Simulation summary

Task: estimate the r2SCAN+rVV10 with HSE06 band edges result for the platinum (110)/lead sesquioxide (100) interface (remark: this method failed a lab check: a barrier's change between two metals on one substrate).
Answer: n-type SBH 0.374 eV and p-type SBH 1.61 eV

Q: What does r2SCAN with HSE06 band edges give for the dysprosium/aluminum nitride (0001) interface (remark: this method failed its lab check; 4f levels left out)?
A: The n-type SBH is 1.43 eV and the p-type SBH is 4.18 eV.

Q: What does r2SCAN with HSE06 band edges give for the pentatitanium trisilicide/silicon (110) interface, with segregated Y (remark: this method failed its lab check)?
A: The n-type SBH is 0.22 eV and the p-type SBH is 0.90 eV.

Q: What does r2SCAN+rVV10 with HSE06 band edges give for the zirconium disilicide (001)/hafnium silicate (110) interface (remark: this method failed a lab check: a barrier's change between two metals on one substrate)?
A: The n-type SBH is 1.93 eV and the p-type SBH is 5.36 eV.

Q: What does r2SCAN+rVV10 with HSE06 band edges give for Fm-3m Fe3Si(110) on Fddd Sc2Se3(001) (remark: this method failed a lab check: a barrier's change between two metals on one substrate)?
A: The n-type SBH is 0.164 eV and the p-type SBH is 1.08 eV.

Task: estimate the r2SCAN+rVV10 with HSE06 band edges result for Ta(110) on YOF(0001) (rhombohedral oxyfluoride structure).
Answer: n-type SBH 2.59 eV

Q: What does r2SCAN with HSE06 band edges give for the rhodium germanide/indium arsenide (110) interface (remark: this method failed a lab check: a barrier's change between two contacts on one III–V crystal; this method failed a lab check: a barrier's change between two nitrides or other such compounds on Si or Ge)?
A: The n-type SBH is -0.379 eV and the p-type SBH is 0.629 eV.

Task: estimate the r2SCAN+rVV10 with HSE06 band edges result for the hafnium nitride (100)/aluminum arsenide (110) interface (remark: this method failed a lab check: a barrier's change between two metals on one substrate).
Answer: n-type SBH 1.22 eV and p-type SBH 0.76 eV

Q: What does r2SCAN+rVV10 with HSE06 band edges give for the dirhodium phosphide (100)/Ba₃Nb₂O₈ (01-12) interface, coincidence cell 2 (remark: this method failed a lab check: a barrier's change between two metals on one substrate)?
A: The n-type SBH is 2.47 eV and the p-type SBH is 3.72 eV.

Q: What does r2SCAN+rVV10 with HSE06 band edges give for the iron (110)/titanium nickel tin (110) interface (remark: this method failed a lab check: a barrier's change between two metals on one substrate)?
A: The n-type SBH is 0.18 eV and the p-type SBH is 0.42 eV.

Task: estimate the r2SCAN+rVV10 with HSE06 band edges result for the tantalum diarsenide (10-1)/BaAu₂O₄ (112) interface (remark: this method failed a lab check: a barrier's change between two metals on one substrate).
Answer: n-type SBH 1.57 eV and p-type SBH 1.43 eV

Q: What does r2SCAN+rVV10 with HSE06 band edges give for the Y₄C₅ (100)/cubic zirconia (111) interface (remark: this method failed a lab check: a barrier's change between two metals on one substrate)?
A: The n-type SBH is 0.36 eV and the p-type SBH is 4.64 eV.

Q: What does r2SCAN+rVV10 with HSE06 band edges give for the zirconium (10-10)/Cu₂HgSiSe₄ (110) interface (remark: this method failed a lab check: a barrier's change between two metals on one substrate)?
A: The n-type SBH is -0.169 eV and the p-type SBH is 1.21 eV.

Task: estimate the r2SCAN with HSE06 band edges result for the calcium/boron arsenide (001) interface (remark: this method failed a lab check: a barrier's change between two contacts on one III–V crystal; this method failed a lab check: a barrier's change between two nitrides or other such compounds on Si or Ge).
Answer: n-type SBH 1.17 eV and p-type SBH 0.59 eV

Task: estimate the r2SCAN with HSE06 band edges result for the Mg₃La/4H-SiC (0001) interface (remark: this method failed its lab check).
Answer: n-type SBH 1.16 eV and p-type SBH 1.97 eV

Q: What does r2SCAN+rVV10 with HSE06 band edges give for the platinum (100)/strontium orthotitanate (001) interface (remark: this method failed a lab check: a barrier's change between two metals on one substrate)?
A: The n-type SBH is 0.487 eV and the p-type SBH is 3.05 eV.